Compound	Symmetry	Case	Method	Cubic force at classical thermal amplitudes (% of harmonic)	4ph percentage of the scattering rate of heat-carrying modes	100 × κC/(κP + κC)
ZnIr2S4	Fd-3m	at 300 K	DFT (r2SCAN)	13	6	1
BiFe2InO6	R3	at 600 K	r²SCAN+U	23	13	29
Cr4SiSe8	F-43m	at 300 K	DFT (r2SCAN)	17	4	1
AuGaCr4S8	F-43m	at 300 K	DFT (r2SCAN)	17	11	4
Mn2Ga5	P4/mbm	at 300 K	DFT (r2SCAN)	20	12	6
Nd3CuGeS7	P6_3	at 300 K	DFT (r2SCAN)	17	5	6
SrGa2S4	Cccm	at 300 K	DFT (r2SCAN)	17	7	4
orthorhombic perovskite PrInO3	-	at 600 K	DFT (r2SCAN)	23	21	30
ScCrTeO6	P-31c	at 300 K	r²SCAN+U	13	2	2
Ba2GeO4	P21/c	at 300 K	DFT (r2SCAN)	17	22	39
beta1-K2ThF6	-	at 300 K	DFT (r2SCAN)	20	19	15
PbTi3O7	P2_1/m	at 300 K	DFT (r2SCAN)	14	11	29
LiBa2ReN4	P21/m	at 600 K	DFT (r2SCAN)	21	17	16
K4Hf5O12	P-3m1	at 300 K	DFT (r2SCAN)	14	7	13
Ga2CrSbO8	Cmmm	at 300 K	r²SCAN+U	14	6	4
chalcopyrite MgSnSb2	-	at 300 K	r²SCAN+rVV10	20	20	1
MgNiCoF6	P-31c	at 600 K	r²SCAN+U	27	10	18
CdZnGe2P4	I-4	at 600 K	DFT (r2SCAN)	23	17	2
NbS3-HP	P2_1/m	at 600 K	r²SCAN+rVV10	20	8	7
Dy2O3	P-3m1	at 300 K	DFT (r2SCAN)	15	13	5
Ba3MgPtO6	R-3c	at 300 K	DFT (r2SCAN)	16	5	7
Zn2SnSe4	I-4	at 600 K	r²SCAN+rVV10	27	17	4
BiCo2BP2O10	P2_1/m	at 600 K	r²SCAN+U	18	12	29
6H hexagonal perovskite Ba3Cr2MoO9	-	at 300 K	r²SCAN+U	15	4	6